Ba2HOBr in Cmme, #67 by r²SCAN+rVV10 -> electron density-of-states effective mass 1.2 m_e, conduction-band effective DOS at 300 K 3.3e+19 cm^-3, energy separation to the next conduction band 0.00 eV, hole eff. mass 2.6 m_e, hole density-of-states effective mass 7.0 m_e, hole effective density of states (Nv) at 300 K 4.6e+20 cm^-3
Bi2Sc4AsP in P2/m, #10 by DFT (r2SCAN) -> formation enthalpy -1.21 eV/atom
orthorhombic CuTe(001) on top of TiO2(112) [I41/amd] by r²SCAN+rVV10 (remark: this method failed a lab check: work of separation) -> interface separation energy 0.24 J/m²
Mg4Bi2O9 in P-3c1, #165, N_O defect, 6f site at (0.3, 0, 0.25) by hybrid DFT (HSE06) -> transition level ε(+3/+2) measured from the VBM 1.39 eV, transition level ε(+3/+2) measured down from the CBM 1.46 eV, acceptor ionization energy (0/-1) 2.11 eV, transition level ε(0/-1) measured down from the CBM 0.74 eV